First-principles data

crystal  symmetry  case  experiment  theory  remark  result
W2Ir3Co3  Pm, #6  -  -  PBEsol  -  volume per atom 13 Å3/atom
ZrH2Cl3  P63/mmc  -  -  r²SCAN+rVV10  -  principal component of the electric field gradient at the zirconium site -13.3 ×10²¹ V/m²; Zr quadrupolar asymmetry parameter η_Q 0.00; magnitude of the Zr quadrupole coupling constant 56.6 MHz; highest zero-field quadrupole resonance frequency of the Zr nuclei 17.0 MHz; principal component of the electric field gradient at the hydrogen site 3.24 ×10²¹ V/m²; H quadrupolar asymmetry parameter η_Q 0.00
Y3Ru2Ga4  C2/m  -  -  r2SCAN  -  bulk modulus B_0 94 GPa
Cu2B2O5  C2/m, #12  -  -  r²SCAN+U  -  magnetic moment 0.0 μ_B/atom
Ba3Sr3ZnIn2  P-62m, #189  -  -  r2SCAN  -  theoretical VBM–CBM gap 0.0 eV
NbReSi  Ima2, #46  -  -  r2SCAN  -  unscreened plasma frequency 1.73 eV; v_F,rms 2.02 ×10⁵ m/s; interconnect figure of merit ρλ 38.0 ×10⁻¹⁶ Ω m²; ħω_p,min 1.53 eV; maximum plasma energy ħω_p 1.91 eV; product of bulk resistivity and mean free path (ρ_0λ) along the optimal axis 33.6 ×10⁻¹⁶ Ω m²
Mn2GaGe  I4mm, #107  -  -  r2SCAN  -  bulk modulus B_0 63 GPa
PdIrF6  R-3, #148  -  -  r2SCAN  -  occupation n_4d per Pd atom 8.3; palladium 4d band centre (filled states only, valence band top at zero) -2.19 eV; occupation n_5d per Ir atom 6.4; iridium 5d band centre (filled states only, valence band top at zero) -3.41 eV; occupation n_2p per F atom 5.5; fluorine 2p band centre (filled states only, valence band top at zero) -4.94 eV
bulk 2H-moly disulfide  -  vacancy-assisted diffusion of substitutional N on S sites, charge state -1, unpaired electrons: 2  -  RPA+ on HSE06's orbitals  The program warned of gap_may_close, lost_moment and saved_state_not_lowest; this method missed its lab check  migration energy within the (0 0 1) plane 2.50 eV
Pd12InBi3  P4/mmm, #123  -  -  r2SCAN  -  interband contribution to ε_2 at 0.5 eV 35; interband contribution to ε_2 at 0.75 eV 32; interband contribution to ε_2 at 1 eV 41; interband contribution to ε_2 at 1.25 eV 39; interband contribution to ε_2 at 1.5 eV 39; interband contribution to ε_2 at 2 eV 35
Tl3Pu2VS6  C2/m, #12  -  -  HSE06  -  theoretical minimum vertical gap between the valence and conduction bands 1.33 eV
Cu3Zn  P6_3/mmc, #194  -  -  r2SCAN  -  shortest Cu–Cu distance 2.54 Å; NN Cu–Zn separation 2.56 Å
TiNbAlC  P6_3mc, #186  -  -  r2SCAN  -  principal component of the electric field gradient at the titanium site 2.16 ×10²¹ V/m²; Ti quadrupolar asymmetry parameter η_Q 0.00; magnitude of the Ti quadrupole coupling constant 12.9 MHz; highest zero-field quadrupole resonance frequency of the Ti nuclei 2.77 MHz; principal component of the electric field gradient at the niobium site 3.68 ×10²¹ V/m²; Nb quadrupolar asymmetry parameter η_Q 0.00
InGaN2  P-4m2, #115  pressurized to 20 GPa  -  r2SCAN  -  volume change -9.348 %
vacancy-ordered double perovskite cesium hexabromostannate(IV)  Fm-3m, #225  -  a = 10.79 Å (J1_1 (K2PtCl6 type), diffraction)  vdW-DF2  -  cell parameter a 11.170 Å
Li2NpO3  Cmmm  -  -  r2SCAN  -  m_e* along c 2.8 m₀; m_e* along b 20 m₀; conduction-band effective mass along a 45 m₀